Ni2Si on Si(111), with segregated Ge
functional: r²SCAN with HSE06 band edges
remark: this method failed its lab check
electron barrier height: 0.30 eV
hole barrier height: 0.82 eV